With DFT (r2SCAN), we obtain for Nb13Au3 [Pmmm] a unit cell volume (16 atoms) of 286.6 Å³ and a volume per atom of 17.91 Å³.